Al5Mo (P6_322); DFT-r2SCAN; DOS(EF): 0.16 per eV per atom
HfLi2Cl6 (P-31c); r2SCAN+rVV10; electron effective mass: 4.30 m0
amorphous SiO2, Co on Si's site, mean over sites; DFT-HSE06 (remark: this method missed its lab check; a learned potential made the glass; HSE06 spreads holes too much in silica; only 1 of 6 sites gave a value); 0 → +1 charge transition level above the valence band top, atoms fixed in the relaxed structure of charge state 0: -0.47 eV; vertical trap depth below the conduction band edge for q = 0 → +1: 7.95 eV
half-Heusler IrNbGe (F-43m), +1.5% uniaxial strain along [111]; DFT-PBEsol; ΔE vs. the undeformed cell: 2.899 meV/atom; uniaxial normal stress (compression negative): 3.685 GPa
NbAlSr2O6 (Fm-3m); DFT-r2SCAN; enthalpy of formation: -3.29 eV atom⁻¹
Ti5Ge (Cmmm), (110) slab, top layer half a layer of Ge, then Ti; DFT-r2SCAN; change in distance of the outermost Ge atoms from the slab midplane on relaxation: -0.21 Å
CdGa6GeAs8 (F-43m); r2SCAN+rVV10; total magnetic moment per atom: 0.00 Bohr magnetons per atom
SnLa4Te3 (I4/mmm); r2SCAN+rVV10; density of states at the Fermi energy including spin-orbit interaction: 0.45 per eV per atom
Ta2TiCN2 (P-3m1); PET-OMAD-S (machine-learned potential); enthalpy of formation: -1.27 eV atom⁻¹
HPC-Bi2O3; DFT-r2SCAN (remark: has imaginary modes); softest phonon mode frequency (negative if unstable): -79 cm-1; high-frequency edge of the phonon DOS: 612 cm-1; maximum ωLO(Γ): 612 cm-1
SnTiSc2N (P4/mmm); DFT-r2SCAN; imaginary part of the interband dielectric function at 3 eV: 12; imaginary part of the interband dielectric function at 5 eV: 9.9
sillimanite (Al2SiO5) (Pnma); DFT-r2SCAN; specific isochoric heat capacity cv at T = 298 K: 0.757 J/(g K)
Mg2EuSb2 (P-3m1); HSEsol; enthalpy of formation: -0.90 eV atom⁻¹
K2Si2O5·3H2O (P1), no spin; r2SCAN+rVV10; mass density: 2.19 g cm⁻³; atomisation energy per atom: 4.59 eV atom⁻¹
SnRu6Nb5 (Immm); DFT-r2SCAN; real part of the dielectric function at 633 nm: 11; imaginary part of the relative permittivity at 633 nm: 34
SnIr3Ti3Li3Si2 (Imm2), +0.75% biaxial strain in the (100) plane; DFT-HSE06; lowest ω_opt(Γ) (< 0 if imaginary): 103.3 cm-1
B2 AlPd (Pm-3m), +1.2% biaxial strain in the (001) plane; DFT (LDA) (remark: doubtful: the k-mesh, or the interpolation on it, may be too coarse); average volume per atom: 13.9 Å³/atom
Ti2CoY2N5 (Cm); DFT-r2SCAN; total magnetic moment per atom: 0.00 Bohr magnetons per atom
GeSiO4 (Cmmm); DFT-HSE06; theoretical E_gap: 5.26 eV
Al6AuLa (P4/mmm); DFT-r2SCAN; L* value: 79; a*: 0.00; CIE 1976 b* coordinate: -2; CIELAB chroma: 2
Nb3Cu (P4/nmm); DFT-r2SCAN; theoretical E_gap: 0.00 eV
C36 Laves phase Ni2Mg; DFT-r2SCAN; ⟨q_Bader⟩(Mg): 1.59 e; ⟨q_Bader⟩(Ni): -0.80 e
AuLiF4 (C2/c), Cl-for-F substitution (Cl_F), site 8f at 0.13 0.34 0.18, in the growth that favours it most; r2SCAN with HSE06 band edges; formation energy at the VBM for charge state 0: 0.97 eV
amorphous Zn-Mg-Al-O (cation ratio Zn:Mg:Al = 54:27:19); r2SCAN+rVV10 (remark: a learned potential made the glass); vibrational specific heat (harmonic, T = 500 K): 0.721 J/(g K); vibrational specific heat (harmonic, T = 600 K): 0.746 J/(g K)